First-principles data

crystal & symmetry & system & experimental value & theory & remark & result \\
\hline
Nb3Mo3Al2 & R32 & - & - & r2SCAN meta-GGA & - & electric field gradient (EFG) V_zz at niobium nuclei 9.88 ×10²¹ V/m²; EFG asymmetry parameter η at the Nb site 0.03; size of the Nb NMR quadrupolar coupling C_Q 76.4 MHz; highest pure quadrupole resonance frequency of niobium 12.7 MHz; electric field gradient (EFG) V_zz at molybdenum nuclei 14.7 ×10²¹ V/m²; EFG asymmetry parameter η at the Mo site 0.04 \\
KBiP2S6 & P21 & - & - & r2SCAN meta-GGA & - & Frohlich coupling strength for holes 3.96; polaron binding energy E_p (holes) 86 meV; effective LO phonon energy ħω_LO 21 meV \\
CLaMo2Si2Y & Cm, monoclinic & - & - & r2SCAN meta-GGA & - & incompressibility 132 GPa \\
Bi5GaPd4 & C2/m, monoclinic & - & - & r2SCAN meta-GGA & - & reflectance at 450 nm 59 %; reflectance at 550 nm 60 %; reflectance at 633 nm 62 %; reflectance at 650 nm 62 % \\
AlCuGeS4 & I-4, tetragonal & - & - & r2SCAN meta-GGA & - & mean Bader atomic volume of copper 13.9 Å³; mean Bader atomic volume of aluminum 5.3 Å³; mean Bader atomic volume of germanium 12.9 Å³; mean Bader atomic volume of sulfur 27.7 Å³ \\
BCaCoN & P4/nmm, tetragonal & - & - & r2SCAN meta-GGA & - & calculated density 4.37 g/cc \\
AgCu3 & P21/m, monoclinic & - & - & r2SCAN meta-GGA & - & resistivity–mean free path product along the worst axis 8.17 ×10⁻¹⁶ Ω m² \\
Al2La5Te2 & Cmce, orthorhombic & - & - & r²SCAN+rVV10 & - & free-carrier plasma frequency 1.59 eV; RMS Fermi velocity 2.15 ×10⁵ m/s; product of resistivity and mean free path 45.1 ×10⁻¹⁶ Ω m²; ω_p,min 1.37 eV; largest principal plasma frequency 1.77 eV; figure of merit ρλ along the optimal transport axis 38.6 ×10⁻¹⁶ Ω m² \\
ordered Hf0.5Zr0.5NbSn & I4mm, tetragonal & (100) facet, t_film = 8.0 Å & - & DFT (PBEsol) & - & surface energy per unit area 2.13 J m-2 \\
olivine-type GeMg2S4 & - & antisite Ge on the Mg sublattice, at (0, 0, 0) on Wyckoff site 4a, growth optimized to form this defect & - & r²SCAN with HSE06 band edges & further charges may be stable & formation energy for E_F in the middle of the band gap 0.61 eV \\
SrIrAl4Si2 & P4/mmm & - & - & r2SCAN meta-GGA & - & reflectance at 450 nm 47 %; reflectance at 550 nm 49 %; reflectance at 633 nm 47 %; reflectance at 650 nm 47 % \\
Ba3Pb5 & Cmcm, orthorhombic & - & - & r2SCAN meta-GGA & - & free-carrier plasma frequency 2.18 eV; RMS Fermi velocity 3.55 ×10⁵ m/s; product of resistivity and mean free path 39.1 ×10⁻¹⁶ Ω m²; ω_p,min 1.94 eV; largest principal plasma frequency 2.29 eV; figure of merit ρλ along the optimal transport axis 35.0 ×10⁻¹⁶ Ω m² \\
C9Si7 & P3m1, trigonal & - & - & r²SCAN+rVV10 & - & shear modulus of elasticity 211 GPa; Young's modulus 491 GPa \\
ordered Mg0.5Cd0.5Te & P-4m2, tetragonal & Cd self-interstitial & - & HSE06 hybrid DFT & further charges may be stable & (2+/+) defect level above the top of the valence band 1.67 eV; (2+/+) defect level below the bottom of the conduction band 0.70 eV; (+/0) defect level above the top of the valence band 1.87 eV; (+/0) defect level below the bottom of the conduction band 0.50 eV \\
TiAl4C4 & P-3m1 & spin-orbit: if heavy & - & r²SCAN with the coupling to phonons & - & r2SCAN electronic specific heat coefficient γ, including any spin-orbit correction 3.75 mJ/(mol K²) \\
NbSe3 & P21/m & - & - & r²SCAN+rVV10 & - & nearest-neighbour spacing d(Se–Se) 2.53 angstrom; Nb–Se nearest-neighbor distance 2.62 angstrom \\
AlGeS3Tl & P21/m, monoclinic & Si substituting for Al, in the growth limit that most favours this defect & - & r²SCAN with HSE06 band edges & - & formation energy for E_F in the middle of the band gap 1.37 eV \\
BaSn5 & P6/mmm, hexagonal & - & - & PBEsol + spin-orbit coupling & - & superconducting critical temperature T_c at μ* = 0.10 4.0 K; superconducting critical temperature T_c at μ* = 0.16 2.4 K \\
F8GeIr & Pc, monoclinic & - & - & r²SCAN+rVV10 & - & V/N 11.9 Å3/atom \\
Ba6PdS5 & C2/m, monoclinic & - & - & r²SCAN+rVV10 & - & C11 74.9 GPa; C12 24.4 GPa; C13 32.1 GPa; C22 75.1 GPa; C23 32.1 GPa; C33 67.2 GPa \\
AgSe2Y & P-3m1, trigonal & - & - & HSE06 hybrid DFT & - & V/N 24.2 Å3/atom \\
Sr5Mg4Ag & P4/mmm & - & - & r2SCAN meta-GGA & - & unscreened Drude ħω_p 4.27 eV; lowest unscreened intraband plasma energy over electric-field directions 4.04 eV; energy of the lowest-lying plasmon 8.57 eV; localised surface plasmon Q factor (−ε_1/ε_2) for 633 nm light 0.17; solar absorptance at zero transmittance 35 %; luminous transmittance T_lum for a 10 nm thin film 36 % \\
wurtzite silver(I) iodide & - & - & density = 5.68 g/cm³ (iodyrite), formation enthalpy = -0.32 eV/atom (iodargyrite, 298 K); AgI (phase not stated): cohesive energy = 109 kcal/mol (four-coordinate structure) & r²SCAN+rVV10 & - & energy above the convex hull 22 meV atom⁻¹; atomization energy per atom 2.56 eV/atom; calculated density 5.63 g/cc; SOC-corrected formation energy -0.232 eV/atom \\
TaV4W4 & I4/mmm, tetragonal & - & - & DFT (PBEsol) & without LO-TO splitting & highest optical phonon frequency at Γ 281 cm^-1 \\